hexagonal SmCrGe3 [#194] was studied in DFT (PBEsol) (remark: another spin order may be lower), where its magnetic moment per formula unit equals 7.02 μB.